Calculated properties

compound	space group	theory	result
Hf4CN	I41md	DFT-r2SCAN	volume 15.8 Å³/atom
In$_2$Au$_4$Ba	I4/mmm, #139	DFT-r2SCAN	interband ε2 (0.5 eV) 72; interband ε2 (0.75 eV) 69; interband ε2 (1 eV) 46; interband ε2 (1.25 eV) 37; interband ε2 (1.5 eV) 32; interband ε2 (2 eV) 20